We ran r²SCAN on Co1 Mn3 Ta2 (R-3m, #166) and found that its minimum manganese–cobalt bond distance d<sub>min</sub> is 2.41 Å and its minimum tantalum–manganese bond distance d<sub>min</sub> is 2.81 Å.